DFT results

Task: estimate the r2SCAN+rVV10 shifted to the HSE06 gap result for trigonal Ga2PbCl2F6 [P-3m1, trigonal].
Answer: ordinary index n_o at 589 nm (E ⊥ c) 1.56 and real part of the refractive index for E ∥ c at 589 nm 1.62

Q: What does SevenNet-l3i5 (machine-learned potential) give for K2RbYI6 [R3]?
A: The formation energy per atom is -1.58 eV/atom.

Task: estimate the r2SCAN meta-GGA result for tetragonal La2O [P4/mmm, tetragonal].
Answer: total e–ph coupling constant 1.45, share of the total EPC constant due to the three lowest-frequency phonon branches 61 %, superconducting transition temperature 12 K, superconducting critical temperature T_c (anisotropic calculation) 12 K, McMillan superconducting critical temperature 11 K and Allen–Dynes T_c 13 K

Task: estimate the r2SCAN meta-GGA result for rhombohedral NiCo [R-3m, rhombohedral].
Answer: Ni quadrupolar coupling constant C_Q (absolute value) 0.245 MHz and max. NQR freq. (Ni) 0.122 MHz

Q: What does r2SCAN meta-GGA give for CdAu2SnSe4 [C2/c]?
A: The V/N is 27.1 Å^3/atom.

Task: estimate the r2SCAN+U result for monoclinic MnMgF4 [P21/c, monoclinic].
Answer: Mn quadrupolar coupling constant C_Q (absolute value) 29.8 MHz and max. NQR freq. (Mn) 8.90 MHz

Q: What does r2SCAN meta-GGA give for Zr3CoAl3Sn2 [P-62m]?
A: The interband imaginary permittivity ε″ at 0.5 eV is 51, the interband imaginary permittivity ε″ at 0.75 eV is 26, the interband imaginary permittivity ε″ at 1 eV is 20, the interband imaginary permittivity ε″ at 1.25 eV is 20, the interband imaginary permittivity ε″ at 1.5 eV is 29 and the interband imaginary permittivity ε″ at 2 eV is 21.

Q: What does r2SCANh give for Ca3Al2O6 [P21] (remark: without LO-TO splitting)?
A: The highest optical phonon frequency at Γ is 886 cm⁻¹.